Calculated properties

| compound | symmetry | system | method | result |
|---|---|---|---|---|
| tetragonal Nb4Ni4SiGe3 | I4mm | - | optB88-vdW | computed electronic band gap 0.00 eV |
| rhombohedral Na4Y3UTe8 | R-3m | - | r2SCAN+rVV10 | formation energy from the elements -1.47 eV/atom |
| monoclinic CsAg5F8 | C2/m | - | DFT-r2SCAN | magnetic moment per atom 0.14 μB per atom |
| Ag14AuTe | Amm2 | - | DFT-r2SCAN | 5p orbital population per Te atom (occupied states) 4.5; occupied Te 5p band centre relative to EF -4.50 eV |
| rhombohedral Ba2CoB6O12 | R-3 | - | r2SCAN+U | average frequency weighted by the Ba partial VDOS 101 cm^-1; average frequency weighted by the Co partial VDOS 193 cm^-1; average frequency weighted by the B partial VDOS 908 cm^-1; average frequency weighted by the O partial VDOS 522 cm^-1 |
| rhombohedral InCrF6 | R-3 | - | r2SCAN+U | formation energy from the elements -2.94 eV/atom |
| cubic Nb12VO12 | Im-3m | double counting: following, bands: pbesol, kelvin: 600 | PBEsol+DMFT at 600 K | magnetic-ion PDOS normalized to the total DOS at the poorer DMFT gap edge (0 when the gap is absent or determined by a wide band) 0.00 % |
| chalcopyrite ZnSiP2 | I-42d | - | r2SCAN+rVV10 | r2SCAN phonon thermal conductivity in the a direction at room temperature from Boltzmann transport theory 28.83 W/(m·K); b-axis lattice thermal conductivity at room temperature from the Boltzmann transport equation with r2SCAN 28.83 W/(m·K); lattice thermal conductivity κL in the c direction at room temperature from the phonon BTE with the r2SCAN functional 28.71 W/(m·K); phonon MFP at 50% of cumulative κL at room temperature from the Boltzmann transport equation with r2SCAN 532.3 nm; direction-averaged phonon thermal conductivity of the isotopically pure crystal at room temperature from the Boltzmann transport equation with r2SCAN 29.84 W/(m·K); four-phonon (4ph) share of scattering among the phonons responsible for heat transport at room temperature from the Peierls–Boltzmann equation in r2SCAN 5.8 % |